Simulation summary

formula; space group; case; method; result
cubic PdAcH₃; Pm3̄m, no. 221; -; r²SCAN; "density 9.09 g/cm³; cohesive energy 3.44 eV/atom; states at Fermi level 0.18 per eV per atom"
orthorhombic TiZrN; Pmn2₁, no. 31; -; r²SCAN; "density 5.97 g/cm³; cohesive energy 6.41 eV/atom; states at Fermi level 0.468 per eV per atom"
hexagonal Pt₂Re₂B; P6₃/mmc, no. 194; -; r²SCAN; "density 19.30 g/cm³; cohesive energy 6.73 eV/atom; states at Fermi level 0.608 per eV per atom"
MnSb2; Pnnm; -; DFT-LDA; "density 8.44 g/cm³; states at Fermi level 0.40 per eV per atom"
cubic Ir₆VNb; Fm3̄m, no. 225; -; GGA-PBEsol; "density 18.99 g/cm³; mean distance to the nearest neighbour 2.717 Å; lattice constant a 7.684 Å; mean distance from Nb to its 12 nearest neighbours 2.717 Å; mean distance from V to its 12 nearest neighbours 2.717 Å"
NaBeF3; Pm-3m; -; r²SCAN; "density 3.41 g/cm³; energy above competing phases 174 meV/atom; cohesive energy 4.66 eV/atom"
trigonal Be₇SiN₆; P31m, no. 157; non-spin-polarized; r²SCAN; "density 2.77 g/cm³; cohesive energy 5.52 eV/atom"
trigonal La₃O₂NBr₂; P3m1, no. 156; -; r²SCAN+rVV10; "density 5.72 g/cm³; energy above competing phases 122 meV/atom; cohesive energy 6.04 eV/atom"